| Crystal | Space group | Case | Theory | Result |
|---|---|---|---|---|
| hexagonal YCsS₂ | P6₃/mmc | - | DFT (PBEsol) | minimum optical phonon frequency ω_min at the Γ point (imaginary modes negative) 45.40 1/cm; mean phonon thermal conductivity κph at a temperature of 300 K 3.578 W/mK; phonon thermal conductivity perpendicular to the c-axis at 300 K 4.057 W/mK; κL along the c axis at 300 K 2.620 W/mK; lattice thermal conductivity (κxx + κyy + κzz)/3 at 300 K with one isotope per element 3.586 W/mK |
| Zn2HgGe3As6 | C2 | - | DFT (PBEsol) | minimum optical phonon frequency ω_min at the Γ point (imaginary modes negative) 39.79 1/cm |
| C5H8BrIN2OTe | P-1 | - | HSE06+D3(BJ) | minimum optical phonon frequency ω_min at the Γ point (imaginary modes negative) 33.45 1/cm |
| tetragonal Pd₃Fe | I4/mmm | - | hybrid DFT (HSE06) | minimum optical phonon frequency ω_min at the Γ point (imaginary modes negative) 131.4 1/cm |
| Nb5In | P4/mmm | +3.6% biaxial strain in the (001) plane | optB88-vdW | minimum optical phonon frequency ω_min at the Γ point (imaginary modes negative) 83.16 1/cm |
| tetragonal PbSr₃S₄ | P4/mmm | - | SevenNet-0 (machine-learned potential) | minimum optical phonon frequency ω_min at the Γ point (imaginary modes negative) 23.23 1/cm |
| orthorhombic PtRhWV | Pmmm | - | DFT (LDA) | minimum optical phonon frequency ω_min at the Γ point (imaginary modes negative) 117.9 1/cm |
| monoclinic NiSiS₃ | C2/m | - | r2SCAN+rVV10 | minimum optical phonon frequency ω_min at the Γ point (imaginary modes negative) 53.30 1/cm |
| rhombohedral IrLiTe₂ | R3̄m | - | DFT (PBEsol) | minimum optical phonon frequency ω_min at the Γ point (imaginary modes negative) 93.85 1/cm |
| monoclinic HfSnO₃ | P2₁/m | - | PET-OMat-S (machine-learned potential) | minimum optical phonon frequency ω_min at the Γ point (imaginary modes negative) 70.33 1/cm; mean phonon thermal conductivity κph at a temperature of 300 K 4.841 W/mK; lattice thermal conductivity (κxx + κyy + κzz)/3 at 300 K with one isotope per element 4.876 W/mK |
| tetragonal Pd₉CoHf₂ | P4/mmm | - | PET-OMat-S (machine-learned potential) | minimum optical phonon frequency ω_min at the Γ point (imaginary modes negative) 68.91 1/cm |
| cubic GaRh₇ | Fm3̄m | - | hybrid DFT (HSE06) | minimum optical phonon frequency ω_min at the Γ point (imaginary modes negative) 120.4 1/cm |